Compound  Symmetry  Method  Mixing enthalpy with respect to R3 In6PAs5 and R3 Al6PAs5 [meV/atom]
Al5InPAs5  R3  hybrid DFT (HSE06)  6.163